Compound & Space group & Case & Functional & Extinction ratio of the wire-grid polariser at a wavelength of 365 nm [dB] & Transmittance of the wire-grid polariser at a wavelength of 365 nm [%] \\
\hline
LiAlSi & F-43m & - & Meep, on r²SCAN with the gap of HSE06 & 52.8 & 38 \\
Cu$_{4}$HgIn & F$\bar{4}$3m, #216 & - & Meep, on r²SCAN & 21.0 & 67 \\
Mg$_{3}$Pd$_{4}$Au & Pmmm, #47 & - & Meep, on r²SCAN & 19.2 & 63 \\
LaRu$_{2}$RhB$_{2}$ & Pmma, #51 & - & Meep, on r²SCAN & 37.1 & 64 \\
Tm3Fe2Ge3 & Cmcm & gap: HSE06, wavelength: 365, period: 100, width: 30, height: 150 & Meep, on PBEsol & 25.7 & 65 \\
Ba$_{2}$Ag$_{5}$Hg & Cmcm, #63 & - & Meep, on r²SCAN+rVV10 & 9.6 & 52 \\
ScNiB2 & Pnma & - & Meep, on r²SCAN & 21.2 & 65 \\
FePd$_{7}$ & I4/mmm, #139 & - & Meep, on r²SCAN & 24.8 & 69 \\
MnIr$_{2}$Al$_{4}$ & R$\bar{3}$m, #166 & - & Meep, on r²SCAN & 19.5 & 65 \\